Simulation summary

Q: What does r2SCAN+rVV10 give for 1L MoSe₂ on a Pd (111) electrode?
A: The work of adhesion W_adh for rigid separation is 1.291 J m⁻², the interlayer distance is 2.393 Å, the work function Φ of the contact is 5.332 eV and the vacuum level change (sheet-covered minus bare surface) is -0.533 eV.

Q: What does r2SCAN+rVV10 give for 1L PtSe₂ on a Ta (100) electrode (remark: the sheet didn't stay whole)?
A: The work of adhesion W_adh for rigid separation is 4.58 J m⁻², the interlayer distance is 1.91 Å, the work function Φ of the contact is 3.96 eV and the vacuum level change (sheet-covered minus bare surface) is 1.27 eV.

Task: estimate the r2SCAN+rVV10 result for monolayer phosphorene on TaSe2.
Answer: work of adhesion W_adh for rigid separation 0.307 J m⁻², interlayer distance 3.41 Å, work function Φ of the contact 5.60 eV and vacuum level change (sheet-covered minus bare surface) -0.357 eV

Q: What does r2SCAN+rVV10 give for 1L WSi₂N₄ on a ZrSiS electrode?
A: The work of adhesion W_adh for rigid separation is 0.313 J m⁻², the interlayer distance is 3.267 Å, the work function Φ of the contact is 4.841 eV and the vacuum level change (sheet-covered minus bare surface) is -0.086 eV.

Q: What does r2SCAN+rVV10 give for 1L WSe₂ on a Sb (0001) electrode?
A: The work of adhesion W_adh for rigid separation is 0.258 J m⁻², the interlayer distance is 3.53 Å, the work function Φ of the contact is 4.21 eV and the vacuum level change (sheet-covered minus bare surface) is -0.0903 eV.

Task: estimate the r2SCAN+rVV10 result for 1L MoSSe (S side down) on a Ru (101̄0) electrode.
Answer: work of adhesion W_adh for rigid separation 1.749 J m⁻², interlayer distance 2.08 Å, work function Φ of the contact 4.840 eV and vacuum level change (sheet-covered minus bare surface) -0.565 eV

Task: estimate the r2SCAN+rVV10 result for 1L HfSe₂ on a W (111) electrode.
Answer: work of adhesion W_adh for rigid separation 1.65 J m⁻², interlayer distance 1.96 Å and work function Φ of the contact 4.20 eV

Task: estimate the r2SCAN+rVV10 result for 1L PtTe₂ on a Nb₂CS₂ electrode.
Answer: work of adhesion W_adh for rigid separation 0.345 J m⁻², interlayer distance 3.285 Å, work function Φ of the contact 5.823 eV and vacuum level change (sheet-covered minus bare surface) -0.916 eV

Q: What does r2SCAN+rVV10 give for 1L PtSe₂ on a Co (0001) electrode?
A: The work of adhesion W_adh for rigid separation is 1.504 J m⁻², the interlayer distance is 2.223 Å, the work function Φ of the contact is 5.104 eV and the vacuum level change (sheet-covered minus bare surface) is -0.113 eV.

Task: estimate the r2SCAN+rVV10 result for 1L ZrS₃ on a Fe (110) electrode (remark: the sheet didn't stay whole).
Answer: work of adhesion W_adh for rigid separation 3.09 J m⁻², interlayer distance 1.94 Å, work function Φ of the contact 5.01 eV and vacuum level change (sheet-covered minus bare surface) -0.182 eV

Task: estimate the r2SCAN+rVV10 result for monolayer PbI2 on Ta2Se.
Answer: work of adhesion W_adh for rigid separation 0.236 J m⁻², interlayer distance 3.466 Å, work function Φ of the contact 3.754 eV and vacuum level change (sheet-covered minus bare surface) 0.055 eV

Q: What does r2SCAN+rVV10 give for monolayer GaSe on Zr(0001) (remark: the sheet didn't stay whole)?
A: The work of adhesion W_adh for rigid separation is 4.457 J m⁻², the interlayer distance is 2.209 Å, the work function Φ of the contact is 4.329 eV and the vacuum level change (sheet-covered minus bare surface) is 0.813 eV.

Task: estimate the r2SCAN+rVV10 result for 1L PtS₂ on a VSe₂ electrode.
Answer: work of adhesion W_adh for rigid separation 0.275 J m⁻², interlayer distance 3.341 Å, work function Φ of the contact 5.226 eV and vacuum level change (sheet-covered minus bare surface) 0.047 eV

Task: estimate the r2SCAN+rVV10 result for 1L BiOI on a 1T-TaS₂ electrode.
Answer: work of adhesion W_adh for rigid separation 0.251 J m⁻², interlayer distance 3.41 Å and work function Φ of the contact 5.20 eV

Q: What does r2SCAN+rVV10 give for 1L MoSe₂ on a VN (100) electrode?
A: The work of adhesion W_adh for rigid separation is 0.650 J m⁻², the interlayer distance is 2.91 Å, the work function Φ of the contact is 3.79 eV and the vacuum level change (sheet-covered minus bare surface) is 0.392 eV.

Task: estimate the r2SCAN+rVV10 result for 1L PtTe₂ on a TiN (100) electrode.
Answer: work of adhesion W_adh for rigid separation 0.800 J m⁻², interlayer distance 3.008 Å, work function Φ of the contact 2.865 eV and vacuum level change (sheet-covered minus bare surface) 1.479 eV

Task: estimate the r2SCAN+rVV10 result for 1L HfSe₂ on a VSe₂ electrode.
Answer: work of adhesion W_adh for rigid separation 0.266 J m⁻², interlayer distance 3.41 Å, work function Φ of the contact 5.23 eV and vacuum level change (sheet-covered minus bare surface) 0.00240 eV

Task: estimate the r2SCAN+rVV10 result for 1L BiOBr on an Al (100) electrode.
Answer: work of adhesion W_adh for rigid separation 0.268 J m⁻², interlayer distance 3.495 Å, work function Φ of the contact 4.311 eV and vacuum level change (sheet-covered minus bare surface) 0.185 eV

Q: What does r2SCAN+rVV10 give for monolayer ZrS3 on Ta2Se?
A: The work of adhesion W_adh for rigid separation is 0.357 J m⁻², the interlayer distance is 3.274 Å, the work function Φ of the contact is 3.772 eV and the vacuum level change (sheet-covered minus bare surface) is 0.996 eV.

Q: What does r2SCAN+rVV10 give for 1L SnS on a Ru (101̄0) electrode (remark: the sheet didn't stay whole)?
A: The work of adhesion W_adh for rigid separation is 2.81 J m⁻², the interlayer distance is 1.61 Å, the work function Φ of the contact is 4.89 eV and the vacuum level change (sheet-covered minus bare surface) is -1.20 eV.

Q: What does r2SCAN+rVV10 give for 1L ZrS₃ on a Sc (0001) electrode (remark: the sheet didn't stay whole)?
A: The work of adhesion W_adh for rigid separation is 7.09 J m⁻², the interlayer distance is 1.48 Å, the work function Φ of the contact is 3.72 eV and the vacuum level change (sheet-covered minus bare surface) is 0.948 eV.

Q: What does r2SCAN+rVV10 give for monolayer WSSe (S side down) on Cd(0001)?
A: The work of adhesion W_adh for rigid separation is 0.435 J m⁻², the interlayer distance is 3.212 Å, the work function Φ of the contact is 3.862 eV and the vacuum level change (sheet-covered minus bare surface) is -0.255 eV.

Task: estimate the r2SCAN+rVV10 result for 1L WSi₂N₄ on a Ru (101̄0) electrode.
Answer: work of adhesion W_adh for rigid separation 0.562 J m⁻², interlayer distance 2.77 Å, work function Φ of the contact 4.88 eV and vacuum level change (sheet-covered minus bare surface) -1.29 eV

Q: What does r2SCAN+rVV10 give for monolayer phosphorene on Bi(0001)?
A: The work of adhesion W_adh for rigid separation is 0.355 J m⁻², the interlayer distance is 3.243 Å, the work function Φ of the contact is 4.134 eV and the vacuum level change (sheet-covered minus bare surface) is 0.369 eV.

Q: What does r2SCAN+rVV10 give for monolayer InSe on Re(0001) (remark: the sheet didn't stay whole)?
A: The work of adhesion W_adh for rigid separation is 2.050 J m⁻², the interlayer distance is 2.317 Å and the work function Φ of the contact is 5.029 eV.

Task: estimate the r2SCAN+rVV10 result for 1L α-In₂Se₃ (tetrahedral In down) on a W (111) electrode (remark: the sheet didn't stay whole).
Answer: work of adhesion W_adh for rigid separation 4.538 J m⁻², interlayer distance 1.727 Å, work function Φ of the contact 4.232 eV and vacuum level change (sheet-covered minus bare surface) 1.134 eV

Task: estimate the r2SCAN+rVV10 result for 1L PtSe₂ on a NiSi₂ (111) electrode.
Answer: work of adhesion W_adh for rigid separation 0.845 J m⁻², interlayer distance 2.473 Å, work function Φ of the contact 4.518 eV and vacuum level change (sheet-covered minus bare surface) 0.116 eV

Q: What does r2SCAN+rVV10 give for 1L arsenene on a Tl (0001) electrode?
A: The work of adhesion W_adh for rigid separation is 0.487 J m⁻², the interlayer distance is 2.89 Å, the work function Φ of the contact is 3.67 eV and the vacuum level change (sheet-covered minus bare surface) is 0.486 eV.

Task: estimate the r2SCAN+rVV10 result for 1L arsenene on a ZrC (100) electrode.
Answer: work of adhesion W_adh for rigid separation 0.565 J m⁻², interlayer distance 3.052 Å, work function Φ of the contact 4.036 eV and vacuum level change (sheet-covered minus bare surface) 0.184 eV

Q: What does r2SCAN+rVV10 give for 1L MoTe₂ on a Nb₂CS₂ electrode?
A: The work of adhesion W_adh for rigid separation is 0.338 J m⁻², the interlayer distance is 3.459 Å, the work function Φ of the contact is 5.962 eV and the vacuum level change (sheet-covered minus bare surface) is -0.872 eV.

Task: estimate the r2SCAN+rVV10 result for 1L WSi₂N₄ on a WSi₂ (110) electrode.
Answer: work of adhesion W_adh for rigid separation 0.391 J m⁻², interlayer distance 3.514 Å, work function Φ of the contact 4.336 eV and vacuum level change (sheet-covered minus bare surface) -0.457 eV

Task: estimate the r2SCAN+rVV10 result for 1L α-In₂Se₃ (octahedral In down) on a Cu (110) electrode.
Answer: work of adhesion W_adh for rigid separation 1.388 J m⁻², interlayer distance 2.183 Å, work function Φ of the contact 4.472 eV and vacuum level change (sheet-covered minus bare surface) -0.551 eV